Formula	Symmetry	Case	Functional	Result
cubic Hf3 N1 Zn3(110)	Fd$\bar{3}$m	outermost layer Zn, subsurface Zn (out of ZnN), 2 Hf and Hf$_{2}$Zn$_{3}$N	r²SCAN	WF 4.23 eV
monoclinic Mn1 Ni10	C2/m	-	MEAM (force field)	average volume per atom 11.1 Å3/atom